Computed values

## amorphous O₆₀Sr₂₀Ti₂₀, Zr-for-Ti substitution, mean over sites
hybrid DFT (HSE06) results
remark: this method missed its lab check; a learned potential made the glass; only 1 of 6 sites gave a value
vertical defect level above Ev, charge state 0 to +1: -0.38 eV
vertical trap depth below the conduction band edge for q = 0 → +1: 5.01 eV

## silver orthoborate (R3̄c), vacancy on the B sublattice
r²SCAN with HSE06 band edges results
double acceptor level (-1/-2) above Ev: 1.89 eV
double acceptor level (-1/-2) below Ec: 0.32 eV
triple acceptor level (-2/-3) above Ev: 2.07 eV
triple acceptor level (-2/-3) below Ec: 0.15 eV

## Mg₂AsN₃ (Cmc2₁)
DFT (r2SCAN) results
remark: signs depend on the cell's orientation
lattice-mediated part of the Pockels coefficient r33: 1.82 pm/V
lattice-mediated part of the Pockels coefficient r51: -0.36 pm/V
lattice-mediated part of the Pockels coefficient r42: -0.23 pm/V
lattice-mediated part of the Pockels coefficient r13: -0.40 pm/V
lattice-mediated part of the Pockels coefficient r23: -0.38 pm/V

## ScAmSe₃ (Cmcm)
DFT (r2SCAN) results
mean Bader atomic volume of scandium: 10.7 Å^3
mean Bader atomic volume of americium: 21.0 Å^3
mean Bader atomic volume of selenium: 30.2 Å^3

## TiS (P-6m2)
r²SCAN+DMFT at 600 K with a fixed double counting results
DMFT magnetic-ion character of the band-edge states (lesser of the two edge values, 0 if there is no gap or a broad band defines it): 0.00 %

## Pr₅Bi₃ (P6₃/mcm)
r²SCAN+rVV10 results
modulus of elasticity in shear: 31.4 GPa
elastic modulus: 80.2 GPa
Poisson's coefficient ν: 0.28
mass per unit volume: 8.52 g/cm3
inverse volume compressibility: 59.1 GPa
elastic anisotropy (universal index): 0.08

## CsDyZnSe₃ (Cmcm)
r²SCAN+rVV10 results
specific heat at constant volume at 298 K: 0.242 J/g·K

## AgHg₂InTe₄ (I4̄2m)
GW (G₀W₀@HSE06) results
calculated band gap: 0.59 eV

## LiPaNSe (R3̄m)
DFT (r2SCAN) results
electric field gradient (EFG) Vzz at lithium nuclei: 0.022 ×10²¹ V/m²
asymmetry parameter η of the Li EFG tensor: 0.00
magnitude of the Li quadrupole coupling constant: 0.021 MHz
highest zero-field quadrupole resonance frequency of the Li nuclei: 0.011 MHz
electric field gradient (EFG) Vzz at nitrogen nuclei: -0.53 ×10²¹ V/m²
asymmetry parameter η of the N EFG tensor: 0.00

## CaGe2O5 (Pbam), Cl on O's site, site 4g at 0.16 0.06 0, in the growth that favours it most
r²SCAN with HSE06 band edges results
remark: further charges may be stable
defect formation energy at mid-gap: 2.08 eV

## a-Y₀.₈Si₀.₂O₁.₃₇N₀.₁₅/GaN
dielectric-dependent PBE0 results
remark: a learned potential made the glass
calculated insulator bandgap Eg: 5.243 eV

## Ti₁₂In₃Bi (Pmmm)
DFT (r2SCAN) results
V/N: 18.6 Å3/atom

## rhombohedral InSe (0001) on top of trigonal HfS₂ (0001)
r²SCAN+rVV10 with HSE06 band edges results
hole barrier from the film into the substrate: 1.06 eV
electron barrier from the substrate into the film: 0.33 eV

## Ir(111) on Ta2C(0001) (anti-CdI2 structure)
r²SCAN+rVV10 results
remark: this method failed its lab check
work of separation: 6.53 J m⁻²
metal–substrate work of adhesion Wa (not exceeding 2σ_metal): 5.81 J m⁻²
Young contact angle θY: 0 degrees

## BaSr₂As₄ (Fdd2)
hybrid DFT (HSE06) results
calculated band gap: 1.13 eV

## CoPtNiGa (P4/nmm)
DFT (r2SCAN) results
remark: doubtful: it includes the strain energy of another functional's geometry
formation energy per atom: -0.24 eV per atom

## Sr₇Y₅Os₄O₂₄ (P1)
DFT (r2SCAN) results
net magnetization: 0.00 μB/atom

## Y5MgAu6 (Immm)
DFT (r2SCAN) results
unscreened plasma energy of the conduction electrons: 4.36 eV
lowest unscreened intraband plasma energy over electric-field directions: 3.99 eV
energy of the lowest plasmon mode: 12.07 eV
plasmonic quality factor −ε1/ε2 at 633 nm: 0.76
solar-weighted absorptance of an optically thick sample: 35 %
daylight transmittance of a 10 nm film: 51 %

## CuAu-type InMg
SevenNet-0 (machine-learned potential) results
lowest zone-center optical phonon frequency (negative if imaginary): 119.4 cm-1

## Ta₅W₂ (C2/m), -1.5% biaxial strain in the (001) plane
DFT (r2SCAN) results
maximum first-shell bond length around tungsten: 2.816 Å
out-of-plane strain ε⊥ for the (001) orientation: 1.426 %

## olivine-type Tm₂ZnS₄
LAK results
formation energy per atom: -2.00 eV per atom

## orthorhombic Sb₂S₃ (100) on top of cubic PrN (100)
r²SCAN+rVV10 with HSE06 band edges results
remark: 4f levels left out
hole barrier from the film into the substrate: -1.45 eV
electron barrier from the substrate into the film: -0.0813 eV

## Ti₂GaGe (P2₁/m)
DFT (r2SCAN) results
formation energy per atom: -0.61 eV per atom

## cesium tellurite (P321)
hybrid DFT (HSE06) results
optical permittivity ε_opt: 2.67
lowest zone-centre optical mode frequency: 42 cm-1
highest zone-centre phonon wavenumber with the longitudinal-optical (LO) correction: 784 cm-1

## Ca₂PtO₄ (Pbam), at 600 K
DFT (r2SCAN) results
lattice thermal conductivity along the a axis within a single 100 nm grain: 3.4 W/mK
intragranular κ_lat along the b axis (grain size 100 nm): 3.1 W/mK
intragrain lattice thermal conductivity along c for a grain size of 100 nm: 10 W/mK

## Sc₂NiPt₂Cu (Ibam)
DFT (r2SCAN) results
average Sc Bader charge: 1.67 e
average Ni Bader charge: -0.07 e
average Pt Bader charge: -1.65 e
average Cu Bader charge: 0.03 e

## Pm-3n Nb3Ge(111) on C2/m In2Si2O7(010)
r²SCAN+rVV10 results
shortest film–substrate distance: 1.98 Å
dipole-induced potential shift at the interface: -0.645 eV

## Sr₂Pb₂Cu₂RuO₈Cl (P4/mmm)
r²SCAN+U results
closest Ru–O contact distance: 1.93 Å
closest Cu–O contact distance: 1.94 Å
closest Pb–O contact distance: 2.44 Å
closest Sr–O contact distance: 2.76 Å
closest Pb–Cl contact distance: 3.35 Å

## Ca2CdAs2 (Cmc21)
r²SCAN+SOC results
intrinsic a-axis thermopower at 900 K: -328 uV/K
undoped thermopower at 900 K with ∇T along c: -212 uV/K

## MgRuSbO₆ (P4₂nm)
DFT (r2SCAN) results
electric field gradient (EFG) Vzz at magnesium nuclei: 0.41 ×10²¹ V/m²
asymmetry parameter η of the Mg EFG tensor: 0.10
magnitude of the Mg quadrupole coupling constant: 1.97 MHz
highest zero-field quadrupole resonance frequency of the Mg nuclei: 0.589 MHz
electric field gradient (EFG) Vzz at ruthenium nuclei: 2.10 ×10²¹ V/m²
asymmetry parameter η of the Ru EFG tensor: 0.28

## rock-salt TbAs (100) deposited on orthorhombic Zr₃AlN (001)
r²SCAN+rVV10 results
work of separation: 1.82 J m⁻²
shortest film–substrate distance: 2.62 Å
interfacial contact potential: 0.41 eV

## ordered CdTe₀.₂₅S₀.₇₅ (P4̄m2)
DFT (r2SCAN) results
mass per unit volume: 5.07 g/cm3
cohesive energy Ec: 2.64 eV per atom